Simulation summary

Compound	Space group	Theory	Result
XeF3	P21/c	PET-MAD-S 1.6+D3(BJ) (machine-learned potential)	cell volume V (Z = 4) 290.2 Å³
GaAlBi2O6	Pcc2	r²SCAN	unit cell volume 273.3 Å³; number of atoms in the cell 20
Sc2PdBaSe6	C2/m	r2SCAN+rVV10	unit cell volume 1169 Å³; number of atoms in the cell 40
TcVPb2O6	P4/mbm	r2SCAN+U	unit-cell volume 244.2 Å³; number of formula units Z 2